First-principles data

- AgGeSbSe₃ [Cc]: r2SCAN cell volume V 615.8 Å³, number of atoms in the cell 24